Computed values

formula, space group, system, functional, remark, result
tetragonal Pr2MgGe2, "P4/mbm, No. 127", -, r²SCAN, -, lightness (L*) 75; colour parameter a* -1; colour coordinate b* 0.00; CIELAB chroma 1
tetragonal In2B2PSb3, "P-4m2, No. 115", -, MS-PBEl, -, "near-Fermi-level density of states (DOS, window half-width ≈ 0.4 eV) 0.102 states/eV per atom"
K2Ag4S3, C2/m, holes, HSE06 with spin–orbit coupling, -, Seebeck coefficient α for a doping density of 1e+18/cm³ at 900 K 528 μV K⁻¹; Seebeck coefficient α for a doping density of 1e+19/cm³ at 900 K 415 μV K⁻¹; Seebeck coefficient α for a doping density of 1e+20/cm³ at 900 K 221 μV K⁻¹; Seebeck coefficient α for a doping density of 1e+21/cm³ at 900 K 66 μV K⁻¹
tetragonal Mg5Pd4Ag, "P4/mmm, No. 123", -, r²SCAN, -, lightness (L*) 86; colour parameter a* 6; colour coordinate b* 10; CIELAB chroma 12
R-3m PdCoO2(0001) on I41/amd LuPO4(110), -, -, r2SCAN+rVV10, -, shortest nearest-neighbour distance across the interface 2.05 angstrom; interfacial dipole -0.63 eV
Si(001)–NbCo2Ga interface, -, -, r2SCAN with HSE06 band edges, this method failed its lab check, n-SBH 0.45 eV; p-SBH 0.67 eV
orthorhombic CuCoSnS4, "Imma, No. 74", at 600 K, r²SCAN, -, frequency at which the normalised accumulated lattice thermal conductivity for 100 nm crystallites reaches 50% 57 cm^-1; frequency at which the normalised accumulated lattice thermal conductivity for 100 nm crystallites reaches 90% 171 cm^-1
monoclinic Ca2GeSi2, "C2/m, No. 12", -, r²SCAN, -, shortest Si–Si distance 2.33 angstrom; nearest-neighbour bond length d(Ge–Si) 2.46 angstrom; nearest-neighbour bond length d(Ca–Si) 2.91 angstrom; nearest-neighbour bond length d(Ca–Ge) 2.96 angstrom